orthorhombic V2O5 (vanadium pentoxide) (Fdd2) by r2SCAN+rVV10 → unit cell volume 896.0 Å³, number of formula units Z 8
hexagonal BeSe (beryllium selenide) (P6_3/mmc) by DFT-LDA → unit cell volume 56.77 Å³, number of atoms in the cell 4
tetragonal Fe3P (triiron phosphide) (I-4) by GGA-PBEsol → unit cell volume 341.4 Å³, number of atoms in the cell 32
rock-salt TaC (Fm-3m) by r²SCAN → unit cell volume (8 atoms) 88.86 Å³
hexagonal KCaAt3 (P6_3/mmc) by PET-MAD-S 1.6 (machine-learned potential) → unit cell volume (Z = 2) 484.1 Å³
cubic ordered Cd0.75Zn0.25Te (P-43m) by PET-MAD-S 1.6 (machine-learned potential) → unit cell volume (8 atoms) 267.2 Å³, volume per atom 33.39 Å³
tetragonal Zr3Sc3Ru2Pd4 (I4/mmm) by GGA-PBEsol → unit cell volume 415.0 Å³, number of formula units Z 2
defect chalcopyrite cadmium indium telluride by PBE0 → unit cell volume 508.2 Å³, number of atoms in the cell 14
orthorhombic LaPdCd2 (Cmcm) by r²SCAN → unit cell volume 371.7 Å³, number of formula units Z 4, volume per atom 23.23 Å³
orthorhombic BaAu2 (Cmmm) by r2SCAN+SOC → unit cell volume 169.4 Å³, number of formula units Z 2
CsCdP3O6 (R3) by DFT-LDA → unit cell volume (hexagonal axes) 524.6 Å³, number of formula units Z 3, volume per atom 15.90 Å³
cubic perovskite barium titanate by SevenNet-0 (machine-learned potential) → unit cell volume 65.71 Å³, number of formula units Z 1, volume per atom 13.14 Å³
rhombohedral Fr4HgSb2 (R-3m) by r2SCAN+rVV10 → unit cell volume (hexagonal axes) 1163 Å³, number of atoms in the cell 21
cubic Cs2CdSnBr6 (Fm-3m) by BEEF-vdW → unit cell volume (40 atoms) 1575 Å³
orthorhombic Sr2Mg3O5 (Immm) by r²SCAN → unit cell volume (20 atoms) 258.1 Å³, volume per atom 12.90 Å³
Sn4Zr4CN (C2/m) by GGA-PBEsol → unit cell volume (20 atoms) 378.9 Å³
cubic Cu4InSn (F-43m) by r²SCAN → unit cell volume 360.4 Å³, number of atoms in the cell 24
C12H24B2F8Na5NdO21 (R32) by r2SCAN+rVV10 → unit cell volume (hexagonal axes, Z = 3) 2151 Å³
hexagonal Ba2Mg2Bi2O (P6_3/mmc) by GGA-PBEsol → unit cell volume 404.9 Å³, number of formula units Z 2, volume per atom 28.92 Å³
beta-molybdenum digermanide by r²SCAN → unit cell volume 90.24 Å³, number of formula units Z 2, volume per atom 15.04 Å³
trigonal Rh7Ni2 (P-31m) by r²SCAN → unit cell volume 118.9 Å³, number of formula units Z 1
monoclinic Co5Rh2Ni (Cm) by r²SCAN → unit cell volume (16 atoms) 188.0 Å³, volume per atom 11.75 Å³
orthorhombic ZrSi2CGe2 (Imm2) by GGA-PBEsol → unit cell volume 221.6 Å³, number of formula units Z 2, volume per atom 18.46 Å³
monoclinic LiNbI2Br4 (C2/m) by HSEsol → unit cell volume (Z = 2) 531.8 Å³